Simulation summary

With r²SCAN+rVV10, we obtain for CsZrSCl7 (space group P1) a net magnetic moment μ of 0.00 μB per atom.

Calculations on Sr-åkermanite (MgSr2Si2O7) (space group P-42_1m) with r2SCAN yield a net magnetic moment μ of 0.00 μB per atom.

Calculations on TiHfBa2N4 (space group P4mm) with HSE06 yield a net magnetic moment μ of 0.00 μB per atom.

Calculations on HfMgAg2S4 (space group P2/m) with r²SCAN+rVV10 yield a net magnetic moment μ of 0.00 μB per atom.

With optB86b-vdW, we obtain for perovskite-type TiAgO2F a net magnetic moment μ of 0.00 μB per atom.

Calculations on TaFeO4 (space group I4_1md) with r²SCAN+U yield a net magnetic moment μ of 0.00 μB per atom.

With r²SCAN+rVV10, we obtain for Ir2Fe2Ca3O12 (space group P1) a net magnetic moment μ of 0.21 μB per atom.

With HSE06, we obtain for BiO2 (space group P4_2/mnm) a net magnetic moment μ of 0.00 μB per atom.

With r²SCAN+rVV10, we obtain for Cs2NaAl3F12 (space group R-3m) a net magnetic moment μ of 0.00 μB per atom.

Calculations on Cu7S8 (space group R-3m) with PBE yield a net magnetic moment μ of 0.00 μB per atom.

Calculations on Li2EuSiS4 (space group I-42m) with r2SCAN (remark: the magnetic order is undecided) yield a net magnetic moment μ of 0.88 μB per atom.

With r2SCAN, we obtain for CdHg2 (space group I4/mmm) a net magnetic moment μ of 0.00 μB per atom.